Simulation summary

formula; symmetry; system; theory; remark; result; measured
SrCa2In2As4; C2/m; -; DFT (PBEsol); -; E_f -0.78 eV/atom; -
FrTaTeO₆; P312, trigonal; -; r2SCAN meta-GGA; -; "E_above_hull 24 meV per atom; density 6.15 g/cm³; energy of formation including the spin-orbit interaction -2.034 eV/atom"; -
Fr₂LiNbSe₄; Fddd, orthorhombic; -; r²SCAN+rVV10; -; "Nb 4d orbital occupancy per atom 4.0; Se 4p orbital occupancy per atom 4.8; barycentre of the filled part of the Se 4p band referenced to the valence band edge Ev -1.38 eV"; -
Pd₂₅Ge₉; P3̄, trigonal; (101̄0) face, outermost layer Pd, subsurface Pd and Pd₄Ge₃; r2SCAN meta-GGA; -; E_surf 1.43 J m⁻²; -
BaPd(PO₄)₂; R3̄, rhombohedral; -; r2SCAN meta-GGA; -; "mean Bader effective charge QB of Ba 1.71 e; mean Bader effective charge QB of Pd 1.69 e; mean Bader effective charge QB of P 3.85 e; mean Bader effective charge QB of O -1.39 e"; -
rutile cobalt(II) fluoride; -; -; r²SCAN+U; -; "E_above_hull 0.0 meV per atom; density 4.59 g/cm³"; density = 4.592 g/cm³ (rutile, 298 K, X-ray density)
Li₄Y₃PuTe₈; R3̄m, rhombohedral; -; r²SCAN+rVV10; -; "effective hole mass parallel to the ab plane 0.37 mₑ; hole eff. mass (c direction) 1.5 mₑ"; -
InAl₂GaBAs₅; Cm, monoclinic; +1% biaxial strain in the (001) plane; r2SCAN meta-GGA; -; lowest q = 0 optical phonon frequency ν_opt (minus sign if imaginary) 57.48 1/cm; -
C4H4FN3O; P21/c; -; r²SCAN+rVV10; -; "E_above_hull 187 meV per atom; E_coh 4.91 eV/atom; density 1.82 g/cm³"; -
Cs3Cr2O8H; C2/m; -; HSE06 hybrid DFT; -; computed band gap 4.37 eV; -
Pt₇ZnGe₂; I4/mmm, tetragonal; -; r2SCAN meta-GGA; -; density of states at the Fermi level 0.47 per eV per atom; -
Re4Si7; Cm; -; revTPSS; -; E_f -0.52 eV/atom; -
Lu4Zr3O12; P1; interstitial Zr; r²SCAN with HSE06 band edges; -; "(1+/0) CTL above the VBM 4.56 eV; (1+/0) CTL below the CBM 1.39 eV; (0/1-) CTL above the VBM 4.84 eV; (0/1-) CTL below the CBM 1.11 eV"; -
TaMoRu2Si2; Pmm2; 1 + 1 superlattice; PBEsol+DMFT; -; computed band gap 0.00 eV; -
KLiFeBr4; I-4; -; r²SCAN+U+rVV10; -; "E_above_hull 97 meV per atom; density 3.14 g/cm³"; -
hexagonal zirconium monoxide; -; -; r2SCAN meta-GGA; without LO-TO splitting; highest Γ-point phonon frequency 529 1/cm; -